Simulation summary

Calculations on Mg$_2$FeWO$_6$ (#14) with r2SCAN+U yield an electric field gradient V$_{zz}$ at Mg of -1.86 ×10²¹ V/m², an electric field gradient asymmetry η at the magnesium nucleus of 0.31, a size of the Mg NMR quadrupolar coupling C$_Q$ of 8.97 MHz, a highest nuclear quadrupole resonance frequency of magnesium of 2.64 MHz, an electric field gradient V$_{zz}$ at Fe of 11.0 ×10²¹ V/m² and an electric field gradient asymmetry η at the iron nucleus of 0.56.
With r2SCAN+rVV10, we obtain for ScIn$_2$Se$_4$ (#166) an electric field gradient V$_{zz}$ at Sc of 0.01 ×10²¹ V/m², an electric field gradient V$_{zz}$ at In of -2.70 ×10²¹ V/m², an electric field gradient asymmetry η at the indium nucleus of 0.00, a size of the In NMR quadrupolar coupling C$_Q$ of 50.4 MHz and a highest nuclear quadrupole resonance frequency of indium of 8.40 MHz.
With r2SCAN+rVV10, we obtain for C$_{32}$H$_{28}$N$_2$S$_4$ (#2) an electric field gradient V$_{zz}$ at N of -9.86 ×10²¹ V/m², an electric field gradient asymmetry η at the nitrogen nucleus of 0.35, a size of the N NMR quadrupolar coupling C$_Q$ of 4.87 MHz and a highest nuclear quadrupole resonance frequency of nitrogen of 4.08 MHz.
With DFT (r2SCAN), we obtain for CuAuSi (Fmmm) an electric field gradient V$_{zz}$ at Cu of -4.56 ×10²¹ V/m², an electric field gradient asymmetry η at the copper nucleus of 0.17, a size of the Cu NMR quadrupolar coupling C$_Q$ of 24.3 MHz, a highest nuclear quadrupole resonance frequency of copper of 12.2 MHz and an electric field gradient V$_{zz}$ at Si of -1.96 ×10²¹ V/m².
With DFT (r2SCAN), we obtain for Rh$_2$CrSi (#139) an electric field gradient V$_{zz}$ at Si of -0.22 ×10²¹ V/m² and an electric field gradient asymmetry η at the silicon nucleus of 0.00.
With DFT (r2SCAN), we obtain for La$_2$Rh$_2$Au$_3$ (#12) an electric field gradient V$_{zz}$ at La of 6.38 ×10²¹ V/m², a size of the La NMR quadrupolar coupling C$_Q$ of 31.8 MHz, a highest nuclear quadrupole resonance frequency of lanthanum of 6.80 MHz, an electric field gradient V$_{zz}$ at Rh of -14.4 ×10²¹ V/m² and an electric field gradient asymmetry η at the rhodium nucleus of 0.89.
With DFT (r2SCAN), we obtain for YHfRh (#62) an electric field gradient V$_{zz}$ at Rh of 12.9 ×10²¹ V/m² and an electric field gradient asymmetry η at the rhodium nucleus of 0.53.
With r2SCAN+rVV10, we obtain for Cs4K3NaBr8 (R-3m) an electric field gradient V$_{zz}$ at K of 0.80 ×10²¹ V/m², an electric field gradient asymmetry η at the potassium nucleus of 0.39, a size of the K NMR quadrupolar coupling C$_Q$ of 1.16 MHz, a highest nuclear quadrupole resonance frequency of potassium of 0.595 MHz, an electric field gradient V$_{zz}$ at Na of 0.153 ×10²¹ V/m² and an electric field gradient asymmetry η at the sodium nucleus of 0.00.
With DFT (r2SCAN), we obtain for Ce2GaAl5 (Amm2) an electric field gradient V$_{zz}$ at Ga of 1.32 ×10²¹ V/m², an electric field gradient asymmetry η at the gallium nucleus of 0.15, a size of the Ga NMR quadrupolar coupling C$_Q$ of 5.44 MHz and a highest nuclear quadrupole resonance frequency of gallium of 2.73 MHz.
Calculations on MgHfIr$_2$ (#123) with DFT (r2SCAN) yield an electric field gradient V$_{zz}$ at Mg of -0.07 ×10²¹ V/m², an electric field gradient asymmetry η at the magnesium nucleus of 0.00, a size of the Mg NMR quadrupolar coupling C$_Q$ of 0.331 MHz, a highest nuclear quadrupole resonance frequency of magnesium of 0.099 MHz, an electric field gradient V$_{zz}$ at Hf of 4.28 ×10²¹ V/m² and an electric field gradient asymmetry η at the hafnium nucleus of 0.00.
Calculations on YSc2S2 (R-3m) with DFT (r2SCAN) yield an electric field gradient V$_{zz}$ at S of 0.76 ×10²¹ V/m², an electric field gradient asymmetry η at the sulfur nucleus of 0.00, a size of the S NMR quadrupolar coupling C$_Q$ of 1.28 MHz and a highest nuclear quadrupole resonance frequency of sulfur of 0.638 MHz.
With r2SCAN+rVV10, we obtain for Li(NH$_3$)I (#36) an electric field gradient V$_{zz}$ at Li of -0.23 ×10²¹ V/m², an electric field gradient asymmetry η at the lithium nucleus of 0.00, a size of the Li NMR quadrupolar coupling C$_Q$ of 0.223 MHz, a highest nuclear quadrupole resonance frequency of lithium of 0.111 MHz, an electric field gradient V$_{zz}$ at N of -7.26 ×10²¹ V/m² and an electric field gradient asymmetry η at the nitrogen nucleus of 0.02.